Calculated properties

Cu2InAlSe4 [Aem2]; LDA (remark: doubtful: it includes the strain energy of another functional's geometry); E − E(I-42m ordering): 31.16 meV per atom